Calculated properties

r2SCAN+rVV10 run on WMoO6 [P21/c] finished: unit cell volume = 391.7 Å³, number of formula units Z = 4
SevenNet-l3i5 (machine-learned potential) run on orthorhombic In₃PSbAs [Pmm2] finished: unit cell volume = 367.9 Å³, number of atoms in the cell = 12
r²SCAN run on SrCa2Ti2O7 [Cmc21] finished: unit cell volume = 586.1 Å³, number of formula units Z = 4, volume per atom = 12.21 Å³
PBEsol run on hexagonal VNbN₂ [P6̄] finished: unit cell volume = 114.6 Å³, number of atoms in the cell = 12
PBEsol run on GeSi3 [P3m1] finished: unit cell volume = 82.38 Å³, number of formula units Z = 1
PET-MAD-S 1.6 (machine-learned potential) run on zinc-blende CdS [F-43m] finished: unit cell volume (8 atoms) = 202.9 Å³
r²SCAN run on rhombohedral Np₃BaTl₂O₁₂ [R3̄m] finished: unit cell volume (hexagonal axes, 54 atoms) = 958.5 Å³, volume per atom = 17.75 Å³
r²SCAN run on cubic Co₈Y₃ [Im3̄m] finished: unit cell volume = 675.4 Å³, number of formula units Z = 4, volume per atom = 15.35 Å³
r²SCAN run on rhombohedral Th₂Na₃CsF₁₂ [R3] finished: unit cell volume (hexagonal axes) = 884.5 Å³, number of formula units Z = 3
MACE-MPA-0 (machine-learned potential) run on monoclinic WTa₃B₄ [Cm] finished: unit cell volume (16 atoms) = 177.9 Å³
r2SCAN+rVV10 run on BaSn2P2 [R-3m] finished: unit cell volume (hexagonal axes, Z = 3) = 478.1 Å³
LDA run on tetragonal NiCoFe₂ [P4/mmm] finished: unit cell volume (Z = 1) = 40.13 Å³
r²SCAN run on hexagonal SrCsCO₃F [P6̄m2] finished: unit cell volume (7 atoms) = 123.6 Å³
PBE run on InAlO2 [R-3m] finished: unit cell volume (hexagonal axes) = 144.5 Å³, number of formula units Z = 3
r²SCAN run on tetragonal AuPdHf₄ [P4/mmm] finished: unit cell volume (Z = 1) = 118.7 Å³, volume per atom = 19.79 Å³
r²SCAN run on tetragonal GaMnFe₂ [P4/mmm] finished: unit cell volume (4 atoms) = 50.44 Å³
r²SCAN run on rhombohedral Al₂CuY [R3̄m] finished: unit cell volume (hexagonal axes, Z = 9) = 644.8 Å³
rev-vdW-DF2 run on rhombohedral Bi₃Sb [R3m] finished: unit cell volume (hexagonal axes) = 417.7 Å³, number of formula units Z = 3, volume per atom = 34.81 Å³
r2SCAN+rVV10 run on TlGeI2Cl [Cm] finished: unit cell volume = 367.1 Å³, number of formula units Z = 2
r2SCAN+rVV10 run on trigonal Ta₂CS₂ [P3m1] finished: unit cell volume = 79.15 Å³, number of formula units Z = 1
LDA run on MgHg2ZnTe2S2 [Fmm2] finished: unit cell volume (32 atoms) = 860.4 Å³
r²SCAN run on monoclinic ordered Cd₀.₇₅Zn₀.₂₅Se₀.₇₅Te₀.₂₅ [Cm] finished: unit cell volume (16 atoms) = 459.8 Å³
PBE run on orthorhombic NiPtFeMn [Pmm2] finished: unit cell volume = 52.78 Å³, number of atoms in the cell = 4
r2SCAN+U run on LiMn4O8 [Cm] finished: unit cell volume = 273.5 Å³, number of formula units Z = 2